Task: estimate the SevenNet-l3i5 (machine-learned potential) result for YC in Fm-3m.
Answer: cell volume V 132.1 Å³ and number of atoms in the cell 8

Task: estimate the DFT-PBEsol result for VIrCoSn in F-43m.
Answer: cell volume V 230.7 Å³ and number of atoms in the cell 16

Q: What does DFT-r2SCAN give for ScReC2 in P63/mmc?
A: The cell volume V is 85.60 Å³ and the number of formula units Z is 2.

Task: estimate the r²SCAN+rVV10 result for triclinic C1 Cu1 Nb1 O5 in P-1.
Answer: cell volume V (64 atoms) 689.3 Å³ and volume per atom 10.77 Å³

Q: What does PET-MAD-S 1.6 (machine-learned potential) give for trigonal Hg2 Se1 Te3 Zn2 in P3m1?
A: The cell volume V (8 atoms) is 244.3 Å³.

Task: estimate the DFT-r2SCAN result for bcc gold.
Answer: cell volume V 35.29 Å³ and number of atoms in the cell 2

Task: estimate the PET-OMAD-S (machine-learned potential) result for HfNi2Ga in Fm-3m.
Answer: cell volume V 216.6 Å³ and number of atoms in the cell 16

Q: What does TM give for cubic In2 La6 N1 in Fm-3m?
A: The cell volume V (Z = 4) is 1055 Å³.